Q: What does GGA-PBE give for ZnSnO$_{2}$ [I4mm]?
A: The unit cell volume (Z = 2) is 132.0 Å³.

Q: What does PET-OMat-S (machine-learned potential) give for MgTiZrPd [Cmm2]?
A: The unit cell volume (8 atoms) is 151.8 Å³.

Task: estimate the PET-OMat-S+D3(BJ) (machine-learned potential) result for orthorhombic ordered K0.25Rb0.75LiTe [Pmm2, no. 25].
Answer: unit cell volume (12 atoms) 362.7 Å³ and volume per atom 30.23 Å³

Task: estimate the r2SCAN meta-GGA result for CsO$_{3}$Cl [R3m].
Answer: unit cell volume (hexagonal axes, 15 atoms) 291.4 Å³

Q: What does MACE-MPA-0 (machine-learned potential) give for ScNi$_{3}$B$_{2}$ [P6/mmm]?
A: The unit cell volume is 62.88 Å³ and the number of formula units Z is 1.

Task: estimate the PET-MAD-S 1.6 (machine-learned potential) result for rubidium hydrosulfide (RbHS) [P2$_{1}$/m].
Answer: unit cell volume 157.5 Å³ and number of formula units Z 2

Task: estimate the r2SCAN+rVV10 result for K$_{4}$Sm$_{3}$BiS$_{8}$ [R$\bar{3}$m].
Answer: unit cell volume (hexagonal axes) 1280 Å³, number of formula units Z 3 and volume per atom 26.66 Å³

Q: What does WC give for Ga2AlN2Sb [P3m1]?
A: The unit cell volume is 96.26 Å³, the number of atoms in the cell is 6 and the volume per atom is 16.04 Å³.

Q: What does r2SCAN meta-GGA give for Ni$_{15}$Al$_{4}$Sb [P4/mmm]?
A: The unit cell volume (Z = 1) is 225.6 Å³.

Task: estimate the r2SCAN meta-GGA result for ZnGa$_{3}$ON$_{3}$ [P1].
Answer: unit cell volume (32 atoms) 368.0 Å³

Task: estimate the GGA-PBE result for In$_{5}$NAs$_{4}$ [R3m].
Answer: unit cell volume (hexagonal axes) 802.4 Å³ and number of atoms in the cell 30

Q: What does MS0 give for ordered Pt$_{2}$Ge$_{0.5}$Si$_{0.5}$ [P4/mmm]?
A: The unit cell volume (6 atoms) is 93.73 Å³.

Task: estimate the GGA-PBEsol result for SrPbS$_{2}$ [P4/mmm].
Answer: unit cell volume (4 atoms) 104.3 Å³

Q: What does N12-SX give for Ag$_{2}$GaBO$_{4}$ [I$\bar{4}$]?
A: The unit cell volume (Z = 2) is 181.5 Å³.

Task: estimate the r2SCAN meta-GGA result for Pr$_{3}$InO [Pm$\bar{3}$m].
Answer: unit cell volume (Z = 1) 126.2 Å³

Task: estimate the GGA-PBEsol result for CsCl-type LuPd.
Answer: unit cell volume (2 atoms) 38.92 Å³ and volume per atom 19.46 Å³

Task: estimate the HSE06 hybrid DFT result for InSnAs [F$\bar{4}$3m].
Answer: unit cell volume (Z = 4) 345.5 Å³ and volume per atom 28.79 Å³

Q: What does optB88-vdW give for BaPb$_{2}$F$_{6}$ [Immm]?
A: The unit cell volume (18 atoms) is 334.5 Å³.

Task: estimate the r2SCAN+rVV10 result for Rb$_{2}$TiCl$_{4}$Br$_{2}$ [I4/mmm].
Answer: unit cell volume 507.2 Å³ and number of atoms in the cell 18

Q: What does DFT-LDA give for PNO [I2$_{1}$2$_{1}$2$_{1}$]?
A: The unit cell volume is 146.9 Å³ and the number of atoms in the cell is 12.

Task: estimate the MS2 result for AuCu3-type uranium trialuminide.
Answer: unit cell volume 76.16 Å³ and number of atoms in the cell 4

Q: What does r2SCAN meta-GGA give for Sc2CoC3 [Amm2]?
A: The unit cell volume is 261.4 Å³ and the number of formula units Z is 4.

Task: estimate the PET-OMat-S (machine-learned potential) result for pyrite-type ruthenium disulfide [Pa$\bar{3}$].
Answer: unit cell volume (Z = 4) 180.4 Å³ and volume per atom 15.03 Å³

Q: What does vdW-DF3-opt2 give for Si$_{39}$P$_{2}$Se$_{40}$S$_{39}$ [P1]?
A: The unit cell volume (120 atoms) is 2933 Å³.

Task: estimate the MACE-MPA-0 (machine-learned potential) result for CoNi$_{3}$Al$_{2}$ [P4mm].
Answer: unit cell volume 69.62 Å³ and number of atoms in the cell 6

Q: What does PET-OMat-S (machine-learned potential) give for CsPCl6 [F-43m]?
A: The unit cell volume (Z = 4) is 1151 Å³.

Task: estimate the r2SCAN meta-GGA result for Sc$_{5}$Ni$_{2}$Au [I4/mcm].
Answer: unit cell volume (32 atoms) 609.0 Å³

Q: What does r2SCAN meta-GGA give for Ca$_{3}$Al [Pnma]?
A: The unit cell volume (16 atoms) is 559.5 Å³ and the volume per atom is 34.97 Å³.

Q: What does GGA-PBEsol give for ZnAg [R$\bar{3}$m]?
A: The unit cell volume (hexagonal axes, 6 atoms) is 92.23 Å³.

Q: What does MACE-MPA-0+D3(BJ) (machine-learned potential) give for Mg$_{5}$CdO$_{6}$ [C2/m]?
A: The unit cell volume (24 atoms) is 240.7 Å³.

Task: estimate the r2SCAN+rVV10 result for C$_{11}$H$_{16}$Cl$_{2}$HgN$_{4}$ [P$\bar{1}$].
Answer: unit cell volume (Z = 2) 688.2 Å³

Q: What does PET-MAD-S 1.6 (machine-learned potential) give for ordered Cd$_{0.25}$Mg$_{0.75}$Te [P$\bar{4}$m2]?
A: The unit cell volume is 272.6 Å³ and the number of atoms in the cell is 8.